{"compound": "HfTa2W2Cr", "space_group": "C2/m, No. 12", "method": "r²SCAN", "unit cell volume (Z = 2) [Å³]": 205.2}